compound, symmetry, system, functional, remark, result
Al3CoRu2, P4/mmm, -, MACE-MPA-0 (machine-learned potential), -, energy of formation -0.64 eV/atom
CaCuGa, Pnma, -, r²SCAN, -, mean Bader charge (Ca) 1.35 e; mean Bader charge (Cu) -0.76 e; mean Bader charge (Ga) -0.59 e
CsRbIrF6, P312, -, r²SCAN, -, energy above hull 70 meV/atom; cohesive energy 3.91 eV/atom; density 4.18 g/cm³; formation energy with spin-orbit coupling -2.399 eV/atom
Hf2NZr, P4/nmm, -, HSE06, -, volume 17.5 Å³/atom
a-Ga2O3, -, "O vacancy defect, mean over sites, Fermi level at the valence band's top, against O2 molecules", HSE06, this method failed its lab check; a learned potential made the glass, formation energy (charge +2) -2.51 eV; formation energy (charge +1) 1.11 eV; formation energy (charge 0) 3.57 eV; formation energy (charge -1) 8.21 eV; formation energy (charge -2) 12.11 eV
Ba4GeS4Se4Si, Pm, "+1.5% uniaxial strain along [010], other dimensions held", PBEsol, -, lowest optical phonon at the zone centre (negative if imaginary) 47.37 cm⁻¹; mean electronic relative permittivity 5.567; long-wavelength refractive index (mean over directions) 2.359
Fr2In4O7, P-31m, -, r²SCAN, -, mean Bader charge (Fr) 0.83 e; mean Bader charge (In) 1.87 e; mean Bader charge (O) -1.31 e
Ba2CuO7Si2, P-421m, at 6 GPa, HSE06, -, change in volume -5.696 %
Nb2O12Y5, C2/m, -, r²SCAN, -, elastic constant (C44) 59.3 GPa; elastic constant (C55) 77.4 GPa; elastic constant (C66) 60.8 GPa; elastic constant (C15) -4.8 GPa; elastic constant (C25) 2.0 GPa; elastic constant (C35) 2.4 GPa
BaCuO3Sr, C2/m, "(001) slab, Ba termination above O, from the bulk band edges", HSE06, "The ionisation energy lies outside the usual range, so it may be wrong", surface ionization energy 2.51 eV
CrAu6Ga, Fmmm, -, r²SCAN, -, density 15.9 g/cm³
Ag3La2Ni, Pmm2, -, r²SCAN, -, interband ε2 (3 eV) 7.4; interband ε2 (5 eV) 4.8